Simulation summary

Task: estimate the r2SCAN result for Ba2CaAlGe2 (space group Ibam).
Answer: total spin moment 0.85 μB/formula unit

Task: estimate the r2SCAN result for YBaS2 (space group Fd-3m).
Answer: magnetic moment 0.00 μB/formula unit

Task: estimate the r2SCAN result for Be4ReN5 (space group Cc).
Answer: total spin moment 0.00 μB/formula unit

Q: What does HSE06 give for Mg3Si2O5(OH)4 (space group P31m)?
A: The net magnetic moment is 0.00 μB/formula unit.

Q: What does r2SCAN give for Y2Mn3FeSi4 (space group P-4m2)?
A: The total spin moment is 5.1 μB per formula unit.

Q: What does r²SCAN+rVV10 give for SnRu6Ti4LiSb3 (space group R3m)?
A: The magnetic moment is 0.00 μB/formula unit.

Q: What does rev-vdW-DF2 give for monoclinic WO2?
A: The magnetic moment is 0.00 μB per formula unit.

Task: estimate the r2SCAN result for ZrHfC (space group Imma).
Answer: net moment 0.00 μB/formula unit

Task: estimate the WC result for PrRhNiSnSb (space group P4/nmm) (remark: another spin order may be lower).
Answer: magnetic moment 2.17 μB/formula unit

Q: What does r2SCAN give for AgBa2F6 (space group I4/mmm) (remark: the magnetic order is undecided)?
A: The net magnetic moment is 1.00 μB per formula unit.

Q: What does r2SCAN give for ScCoNi4 (space group F-43m)?
A: The magnetic moment is 3.29 μB per formula unit.

Task: estimate the vdW-DF-cx result for SrBaAs (space group R3m).
Answer: magnetic moment per formula unit 0.9 μB

Q: What does LDA give for InCo2Ge (space group Fm-3m)?
A: The total magnetic moment is 1.25 μB per formula unit.

Q: What does PBEsol give for Zn2Zr4O (space group C2/m)?
A: The net magnetic moment is 0.00 μB/formula unit.

Q: What does LDA+U+SOC give for NiO (space group I4/mmm) (remark: another spin order may be lower)?
A: The magnetic moment is 1.99 μB/formula unit.

Q: What does r2SCAN give for Na2RbPO4 (space group I-42m)?
A: The net magnetic moment is 0.00 μB per formula unit.

Q: What does HSE06 give for BiRb2Cs (space group Fm-3m)?
A: The total magnetic moment is 0.00 μB per formula unit.

Task: estimate the r2SCAN result for V2AsN (space group P63/mmc).
Answer: total magnetic moment 0.00 μB per formula unit

Q: What does r2SCAN give for Al2OsLa (space group Cmcm)?
A: The magnetic moment per formula unit is 0.00 μB.

Q: What does LDA give for In3Pd4Cs2 (space group P-3m1)?
A: The magnetic moment is 0.00 μB per formula unit.

Q: What does HSE06 give for CuCr3TiTe8 (space group R3m) (remark: another spin order may be lower)?
A: The total moment μ_tot is 8.41 μB per formula unit.

Q: What does r²SCAN+rVV10 give for NiZn3S5 (space group Cm)?
A: The magnetic moment is 0.00 μB per formula unit.

Q: What does r2SCAN give for Mg7SiN6 (space group Ibam)?
A: The magnetic moment is 0.00 μB/formula unit.

Q: What does PBEsol give for CrSr2F6 (space group Cmce) (remark: another spin order may be lower)?
A: The total magnetic moment is 4.00 μB/formula unit.

Task: estimate the r2SCAN result for VFe2Zn (space group Fm-3m).
Answer: total spin moment per formula unit 3.6 μB

Task: estimate the r²SCAN+rVV10 result for HgBaKSbO6 (space group F-43m).
Answer: magnetic moment per formula unit 0.00 μB

Q: What does r²SCAN+rVV10 give for NaH2AsO4 (space group P21/c)?
A: The net moment is 0.00 μB/formula unit.

Task: estimate the r2SCAN result for PtV23Sc4Ge24 (space group C2).
Answer: total spin moment 0.27 μB per formula unit

Task: estimate the r2SCAN result for Sn3NiSr (space group I4mm).
Answer: total spin moment 0.00 μB/formula unit

Task: estimate the r2SCAN result for Ru2LaBaO6 (space group R32).
Answer: total spin moment 3.0 μB/formula unit

Q: What does r2SCAN give for Re9Os9B2 (space group P-6m2)?
A: The net moment is 0.00 μB/formula unit.

Q: What does r²SCAN+rVV10 give for C14 Laves phase Tc2Y?
A: The magnetic moment is 0.00 μB/formula unit.